Q: What does HSE06 give for an ordered Mg0.5Cd0.5S(001) slab (space group P-4m2, no. 115) (outermost layer a half-occupied layer of Cd, subsurface S, from the bulk band edges)?
A: The surface electron affinity is 3.4 eV.